Computed values

rhombohedral BaSr3Pd2Au [#160]
functional: PET-OMAD-S (machine-learned potential)
formation energy: -0.48 eV per atom

orthorhombic Ca2IrPdAl4 [#38]
functional: r2SCAN
shear modulus: 40.9 GPa
Young's modulus: 100 GPa
Poisson ratio: 0.23
density: 5.04 g/cm³
hydrostatic bulk modulus: 56.7 GPa
universal anisotropy index: 0.74

trigonal Au4In3Sn2Sb [#156]
functional: r2SCAN
remark: metallic, and in good metals electrons carry most of the heat
bulk over shear modulus: 4.96
longitudinal sound speed: 3.08 km/s
transverse sound speed: 1.23 km/s
mean sound speed: 1.39 km/s
Debye temperature: 144 K
minimum lattice thermal conductivity: 0.37 W/(m K)

tetragonal Ba4Co2Ag2CN [#139]
functional: PBEsol
density of states within about 0.4 eV of the Fermi level: 0.561 states/eV per atom
highest zone-centre vibration of the computed cell: 797.4 cm⁻¹

triclinic RbNa5Be8O11 [#2]
functional: r2SCAN
gap slope with pressure: 79.4 meV/GPa
theoretical gap slope with log volume: -5.26 eV
hydrostatic bulk modulus: 66.2 GPa

orthorhombic Ba5As2O2 [#46]
functional: r2SCAN with spin–orbit coupling
undoped Seebeck coefficient (a, 900 K): -470 μV/K
undoped Seebeck coefficient (b, 900 K): -563 μV/K
undoped Seebeck coefficient (c, 900 K): -445 μV/K

MgHgS2 [R3m]
functional: r2SCAN
mean phonon frequency (Mg): 249 cm-1
mean phonon frequency (Hg): 57 cm-1
mean phonon frequency (S): 237 cm-1

Sc3RuGa3Ge2 [P-62m]
functional: HSE06
volume: 17.4 Å³ per atom